When ScAsSe (Pnma) is calculated with r2SCAN, the electric field gradient Vzz at Sc is 0.96 ×10²¹ V/m², the scandium electric field gradient (EFG) asymmetry parameter is 0.98, the magnitude of e²qQ/h at the Sc site is 5.09 MHz, the highest Sc NQR frequency is 0.978 MHz, the electric field gradient Vzz at As is -25.1 ×10²¹ V/m² and the arsenic electric field gradient (EFG) asymmetry parameter is 0.26.